First-principles data

| Compound | Space group | Case | Theory | Result |
|---|---|---|---|---|
| NiHf2Te4 | Cm | - | r2SCAN+rVV10 | crystallographic density Dx 7.72 g/cm^3; energy relative to competing phases 7 meV atom⁻¹; energy of cohesion 4.90 eV per atom; Fermi-level density of states 0.08 per eV per atom |
| Sr4S3O | Pm-3m | - | PBEsol | compression modulus 58 GPa |
| La2I3Cl3 | P-6 | - | HSE06 with spin-orbit coupling | CBM spin splitting (HSE06) 0.000 meV; energy gap Eg from the HSE06 hybrid functional with spin–orbit interaction 3.48 eV; HSE06 spin splitting at the valence band maximum 0.000 meV; linear spin-splitting coefficient at the conduction band minimum (HSE06) 0.00 eV Å; Rashba parameter at the valence band maximum (HSE06) 0.03 eV Å; HSE06+SOC band gap indirectness (E_dir − Eg) 0.00 eV |
| half-Heusler LiCdSb | - | - | r2SCAN | crystallographic density Dx 5.36 g/cm^3; energy relative to competing phases -52 meV atom⁻¹; energy of cohesion 2.21 eV per atom |
| K4BeAs2 | R-3m | - | r2SCAN | ΔHf -0.6 eV per atom |
| GaAl7N8 | Cm | neutral N-site vacancy (VN) (site 8 of 8), 32 atoms per supercell | HSE06 | computed largest Eg near the Fermi energy 2.765 eV; computed energy gap between occupied and unoccupied states 0.000 eV |
| TlInBr2 | Pmmn | - | r2SCAN, averaged at 300 K | mean hole effective mass mh* 0.51 m0 |
| Ca2NCl | P-3m1 | - | LDA | computed largest Eg near the Fermi energy 2.169 eV; computed energy gap between occupied and unoccupied states 2.169 eV |